First-principles data

Antisite Se on the Al sublattice in monoclinic Al2Ag2Te3Se (C2) was studied in r²SCAN+rVV10 with HSE06 band edges, where its acceptor ionization energy (0/−1) equals 0.85 eV, its (0/−1) level's depth below the conduction band minimum equals 1.22 eV, its (−1/−2) level relative to the valence band maximum equals 1.66 eV, its (−1/−2) level's depth below the conduction band minimum equals 0.41 eV, its (−2/−3) level relative to the valence band maximum equals 1.69 eV and its (−2/−3) level's depth below the conduction band minimum equals 0.38 eV.

Within r²SCAN + SOC, monoclinic C7H2Ag2O6 (C2/c) is found to have an intrinsic S at T = 900 K (DOS scattering model) of 762 μV K⁻¹.